Q: What does r²SCAN+U give for Fe3Cr2Sn(PO4)6 in P1, No. 1?
A: The DOS at the Fermi level is 0.22 per eV per atom.

Q: What does r2SCAN give for Ba2VN3 in Cmce, No. 64?
A: The NN V–N separation is 1.76 Å and the NN Ba–N separation is 2.80 Å.

Task: estimate the r²SCAN+rVV10 result for Cs3NbCl7 in P4/mbm.
Answer: energy above hull (E_hull) 37 meV/atom, cohesive energy (E_coh) 3.73 eV atom⁻¹ and density 3.42 g/cm³

Q: What does HSE12 give for Hf2CSi in P63/mmc, No. 194?
A: The lowest optical phonon frequency at Γ (imaginary shown as negative) is 65.50 cm^-1.

Q: What does r2SCAN give for Cd/Cd2SeTe(001)?
A: The interfacial energy is 0.41 J m-2.

Q: What does r2SCAN give for NbGa3 in I4/mmm, No. 139?
A: The CIELAB lightness L* is 77, the CIELAB a* is 2, the b* coordinate in CIELAB colour space is -4 and the chroma in the CIE L*a*b* colour space is 5.

Task: estimate the PBEsol result for SrPbCdO2Cl2 in Cm.
Answer: lowest optical phonon frequency at Γ (imaginary shown as negative) 59.27 cm^-1, average high-frequency dielectric constant 4.328 and zero-frequency electronic refractive index (directional average) 2.080

Q: What does r²SCAN+U give for AgFe(SeO4)2 in C2/m?
A: The average on-site force constant of Ag is 44 N/m, the average on-site force constant of Fe is 230 N/m, the average on-site force constant of Se is 889 N/m and the average on-site force constant of O is 255 N/m.

Task: estimate the HSE06 result for Ta2CN in Cmc21.
Answer: N(E) within ~0.4 eV of E_F 0.426 states/eV per atom

Q: What does r2SCAN give for Sr5ZnGa2 in I4/mcm, No. 140?
A: The μ_0M_s is 0.018 T and the P(E_F) is -19 %.

Task: estimate the r2SCAN result for Sc2TiCo2 in Immm, No. 71.
Answer: bulk modulus B_0 113 GPa

Q: What does r2SCAN give for CaPdUO6 in P-31c, No. 163?
A: The EFG tensor eigenvalue V_zz for O is 11.4 ×10²¹ V/m², the (V_xx − V_yy)/V_zz at the O site is 0.30, the absolute value of the nuclear quadrupole coupling constant of oxygen is 7.06 MHz and the highest nuclear quadrupole resonance frequency of oxygen is 2.08 MHz.